Computed values

Calculations on BiTiO3 [Pm-3m, No. 221] with SevenNet-l3i5 (machine-learned potential) yield a cell volume of 61.60 Å³ and a number of atoms in the cell of 5.
With DFT-r2SCAN, we obtain for PdF4 [Pna2_1, No. 33] a cell volume (Z = 4) of 248.2 Å³ and a volume per atom of 12.41 Å³.
With PET-OMat-S (machine-learned potential), we obtain for Pt3PdSi4 [Pm, No. 6] a cell volume of 122.1 Å³ and a number of atoms in the cell of 8.
Calculations on Pb2FeBiO6 [P4/mmm, No. 123] with PET-OMat-S (machine-learned potential) yield a cell volume of 142.8 Å³ and a number of atoms in the cell of 10.
Calculations on NpSb2 [Cmce, No. 64] with MACE-MPA-0 (machine-learned potential) yield a cell volume (Z = 8) of 654.4 Å³.
With r2SCAN+D3(BJ), we obtain for Pt4S5Se3 [Pm, No. 6] a cell volume of 235.0 Å³ and a number of formula units Z of 1.
Calculations on CsAuCl4 [C2/c] with DFT-HSE06 yield a cell volume of 837.1 Å³, a number of atoms in the cell of 24 and a volume per atom of 34.88 Å³.
Calculations on TaOF3 [P4_2/mnm, No. 136] with r2SCAN+rVV10 yield a cell volume (20 atoms) of 263.6 Å³ and a volume per atom of 13.18 Å³.
With r2SCAN+D3(BJ), we obtain for Hf3Se2 [I4/mmm, No. 139] a cell volume (10 atoms) of 209.8 Å³ and a volume per atom of 20.98 Å³.
Calculations on Ca3Y3MnSe8 [R-3m, No. 166] with r2SCAN+rVV10 yield a cell volume (hexagonal axes) of 1154 Å³ and a number of atoms in the cell of 45.
With DFT (LDA), we obtain for SnSiO4 [Cmmm, No. 65] a cell volume of 117.0 Å³ and a number of atoms in the cell of 12.
Calculations on Rb2SrPaS4 [P2/m, No. 10] with r2SCAN+rVV10 yield a cell volume (8 atoms) of 236.2 Å³.